crystal & symmetry & case & functional & electronic heat capacity coefficient γ [mJ/(mol K²)] \\
\hline
(110)-oriented TiPd$_{3}$Zn$_{2}$ surface & P4/mmm & 8.1 Å thick film & PBEsol+DMFT & 14.124 \\
Mo2SiP & Pmc21 & 1 + 1 superlattice & PBEsol+DMFT & 7.004 \\
Ca2Rh3In & R-3m & - & PBEsol+DMFT & 7.938 \\
(100)-oriented TaVSi surface & P4/nmm & 5.3 Å thick film & PBEsol+DMFT & 6.951 \\
L21 HfCo$_{2}$Ga & - & ε = -3% along [111], all other strain components zero & PBEsol+DMFT & 23.028 \\
Y$_{2}$FeAu & P4/mmm & biaxial ε$_{∥}$ = -1.5%, (001) plane & PBEsol+DMFT & 12.152 \\
VW & Pm$\bar{3}$m & - & PBEsol+DMFT & 4.642 \\
Zr$_{4}$NbGa$_{3}$ & I4/mmm & - & PBEsol+DMFT & 6.848 \\
LaRuGe & P4/nmm & - & PBEsol+DMFT & 5.466 \\
ordered Hf$_{0.5}$Ti$_{0.5}$Nb$_{0.5}$Ta$_{0.5}$C$_{2}$ & P$\bar{1}$ & - & PBEsol+DMFT & 2.800 \\
Y$_{3}$RuSn$_{3}$Ge$_{2}$ & P$\bar{6}$2m & - & PBEsol+DMFT & 11.484 \\
NbSn$_{2}$ & I4/mmm & - & PBEsol+DMFT & 3.024 \\